Simulation summary

Q: What does r2SCANh give for CsYO$_{2}$ (space group No. 194)?
A: The heat of formation is -2.89 eV/atom.

Task: estimate the r2SCAN+rVV10 result for FeSe (space group Pnma).
Answer: heat of formation -0.29 eV/atom
When FeSe (P4/nmm) is measured, the formation enthalpy is -75.3 kJ/mol (298 K).

Q: What does r²SCAN give for Cu$_{3}$ScCl$_{6}$ (space group No. 148)?
A: The heat of formation is -1.27 eV/atom.

Task: estimate the r²SCAN result for AgCoCl$_{3}$ (space group No. 167).
Answer: heat of formation -0.83 eV/atom

Q: What does PET-OMAD-S (machine-learned potential) give for ScYGaN$_{3}$ (space group No. 156)?
A: The heat of formation is -1.31 eV/atom.

Task: estimate the r2SCAN+rVV10 result for AgAu$_{2}$SI (space group No. 129).
Answer: heat of formation -0.06 eV/atom

Task: estimate the vdW-DF3-opt2 result for CdPO$_{3}$ (space group No. 162).
Answer: heat of formation -1.66 eV/atom

Q: What does HSE06 give for CaBe$_{2}$P$_{2}$ (space group No. 164)?
A: The heat of formation is -0.83 eV/atom.